First-principles data

compound, symmetry, theory, result
Na6ZnCd2, C2/m, LDA, unit-cell volume (18 atoms) 470.3 Å³
W3AlC2, P63/mmc, PET-OMAD-S (machine-learned potential), unit-cell volume (Z = 2) 146.1 Å³
Mn6ZnBi6, P-62m, r2SCAN, unit-cell volume 306.3 Å³; number of formula units Z 1
PtGeS, P213, PBEsol, unit-cell volume 201.4 Å³; number of formula units Z 4; volume per atom 16.78 Å³
TaRhIrAl, Pmmm, PBEsol, unit-cell volume 59.05 Å³; number of formula units Z 1; volume per atom 14.76 Å³
Fe2CoRuSb8, P2/m, r2SCAN, unit-cell volume (Z = 1) 248.2 Å³
Sc4Ir7Ga6, Im-3m, r2SCAN, unit-cell volume (34 atoms) 541.3 Å³
W4CuGa, I422, r2SCAN, unit-cell volume 177.8 Å³; number of formula units Z 2